Crystal & Space group & System & Theory & Remark & Result \\
\hline
monoclinic SrAuO₂ & C2/m & - & r²SCAN & - & shear modulus 34.8 GPa; Young's modulus 93 GPa \\
amorphous Hf81Ba19 oxide & - & - & r2SCAN+rVV10 & a learned potential made the glass & electronic dielectric constant 4.04; static dielectric constant 17.5 \\
phi-Mn₃Al₁₀ & - & at 600 K & r²SCAN & - & median free path (heat carriers) 13 nm; median speed (heat carriers) 4.0 km/s; median lifetime (heat carriers) 3.0 ps \\
monoclinic MgH₄S₂Cl₂ & C2/m & - & r2SCAN+rVV10 shifted to the HSE06 gap & - & refractive index at long wavelengths 1.74; electronic permittivity 3.03; refractive index at 589 nm 1.77; birefringence at long wavelengths 0.093; birefringence at 589 nm 0.098; Abbe number 40 \\
tetragonal Ni₃CdZn₂Al₁₂ & I4₁/amd & - & r²SCAN & - & density 4.16 g/cm³; energy above competing phases 56 meV/atom; cohesive energy 3.61 eV/atom; states at Fermi level 0.30 per eV per atom \\
amorphous Hf74Mg19Al7 oxide & - & - & r2SCAN+rVV10 & a learned potential made the glass & mean Born charge (Al) 3.05 e; mean Born charge (Hf) 4.89 e; mean Born charge (Mg) 2.17 e; mean Born charge (O) -2.39 e \\
monoclinic Rb₃Cu₂FeCl₉ & C2/m & - & r2SCAN+U & - & nearest neighbours (Cu–Cl) 2.36 Å; nearest neighbours (Fe–Cl) 2.36 Å; nearest neighbours (Rb–Cl) 3.36 Å \\
Sc2SiS & - & (11-20) film, about 7 Å thick ({110} on the underlying cubic axes), with In for the outermost Sc & HSE & doubtful & density of states within about 0.2 eV of the Fermi level 0.147 states/eV per atom \\